{"compound": "ZrPd6Pt2", "space_group": "Immm", "method": "EAM (force field)", "conventional cell volume [Å³]": 282.0, "number of atoms in the cell": 18}
{"compound": "Mn4Fe2GeSi", "space_group": "P-4m2", "method": "r2SCAN", "conventional cell volume [Å³]": 99.04, "number of formula units Z": 1}
{"compound": "CsCaP", "space_group": "P4/nmm", "method": "PBEsol", "conventional cell volume [Å³]": 200.5, "number of atoms in the cell": 6}
{"compound": "NaNd(CO3)2", "space_group": "Pmc2_1", "method": "r²SCAN+rVV10", "conventional cell volume [Å³]": 226.4, "number of atoms in the cell": 20, "volume per atom [Å³]": 11.32}
{"compound": "Ru5Ir2Ni", "space_group": "R-3m", "method": "MACE-MPA-0 (machine-learned potential)", "conventional cell volume (hexagonal axes) [Å³]": 338.6, "number of formula units Z": 3}
{"compound": "SnSiO4", "space_group": "R-3m", "method": "MACE-MPA-0 (machine-learned potential)", "conventional cell volume (hexagonal axes) [Å³]": 802.1, "number of formula units Z": 6}
{"compound": "CrRu", "space_group": "Pm-3m", "method": "PET-OMat-S (machine-learned potential)", "conventional cell volume (Z = 1) [Å³]": 26.77, "volume per atom [Å³]": 13.38}
{"compound": "WMoSeTe3", "space_group": "P3m1", "method": "rev-vdW-DF2", "conventional cell volume [Å³]": 144.7, "number of formula units Z": 1, "volume per atom [Å³]": 24.11}
{"compound": "β-beryllium oxide", "method": "r2SCAN", "conventional cell volume (8 atoms) [Å³]": 56.88}
{"compound": "SrCaRu2O6", "space_group": "Imm2", "method": "PBEsol", "conventional cell volume (20 atoms) [Å³]": 231.8}
{"compound": "TiGeN2O", "space_group": "Cc", "method": "MACE-MPA-0+D3(BJ) (machine-learned potential)", "conventional cell volume [Å³]": 302.7, "number of formula units Z": 4, "volume per atom [Å³]": 15.14}
{"compound": "MgZn2SeTe2", "space_group": "Imm2", "method": "PBEsol", "conventional cell volume [Å³]": 330.0, "number of atoms in the cell": 12}
{"compound": "PbAl2C2", "space_group": "P-3m1", "method": "LAK", "conventional cell volume [Å³]": 73.00, "number of atoms in the cell": 5, "volume per atom [Å³]": 14.60}
{"compound": "GeSi5", "space_group": "P2_1/m", "method": "r²SCAN+rVV10", "conventional cell volume (Z = 2) [Å³]": 245.1}
{"compound": "Cd3GeS4", "space_group": "R3m", "method": "PBEsol", "conventional cell volume (hexagonal axes) [Å³]": 471.1, "number of formula units Z": 3}
{"compound": "BaPtSn3", "space_group": "Fmm2", "method": "SevenNet-l3i5 (machine-learned potential)", "conventional cell volume [Å³]": 557.9, "number of formula units Z": 4}
{"compound": "Li2CdGe", "space_group": "F-43m", "method": "r²SCAN+D4", "conventional cell volume (16 atoms) [Å³]": 264.0, "volume per atom [Å³]": 16.50}
{"compound": "Ba2Ca2Bi3", "space_group": "Fdd2", "method": "r²SCAN+rVV10", "conventional cell volume [Å³]": 2073, "number of formula units Z": 8}
{"compound": "Li2IrSi3", "space_group": "P6_3/mmc", "method": "r²SCAN+rVV10", "conventional cell volume [Å³]": 168.4, "number of formula units Z": 2}
{"compound": "CsLuSe2", "space_group": "P6_3/mmc", "method": "r²SCAN+rVV10", "conventional cell volume (8 atoms) [Å³]": 244.2}
{"compound": "TaMo3S4Se2Te2", "space_group": "P3m1", "method": "rVV10", "conventional cell volume (12 atoms) [Å³]": 256.2}
{"compound": "Mg2SnSiO6", "space_group": "Cm", "method": "PBEsol", "conventional cell volume (20 atoms) [Å³]": 232.8}
{"compound": "LiHf5", "space_group": "P-62m", "method": "PBEsol", "conventional cell volume (Z = 1) [Å³]": 124.1}
{"compound": "KTlSe2", "space_group": "I4/mcm", "method": "HSE03", "conventional cell volume (16 atoms) [Å³]": 482.8}
{"compound": "Sc2PN", "space_group": "P4/mmm", "method": "rSCAN", "conventional cell volume (Z = 1) [Å³]": 60.89}
{"compound": "Al3AsSb2", "space_group": "P6_3mc", "method": "HSE06", "conventional cell volume (12 atoms) [Å³]": 325.7, "volume per atom [Å³]": 27.14}
{"compound": "NaAg2Cu2Fe5Se10", "space_group": "P2", "method": "r2SCAN", "conventional cell volume [Å³]": 1010, "number of atoms in the cell": 40}
{"compound": "CsBPO4F", "space_group": "P3", "method": "HSEsol", "conventional cell volume (8 atoms) [Å³]": 122.1}
{"compound": "TiSn2PtSe8", "space_group": "C2/m", "method": "WC", "conventional cell volume (24 atoms) [Å³]": 602.6}
{"compound": "Ta2WMoC4", "space_group": "Amm2", "method": "r2SCAN", "conventional cell volume [Å³]": 174.8, "number of formula units Z": 2}
{"compound": "B1 chromium nitride", "method": "r2SCAN", "remark": "not the ground state; doubtful", "conventional cell volume (Z = 4) [Å³]": 73.67, "volume per atom [Å³]": 9.209}
{"compound": "A15 Cr3Ga", "method": "r²SCANh", "conventional cell volume [Å³]": 120.4, "number of atoms in the cell": 8}